crystal & symmetry & functional & calculated band gap [eV] \\
\hline
RuRh2Pt & I4/mmm, no. 139 & HSE & 0.00 \\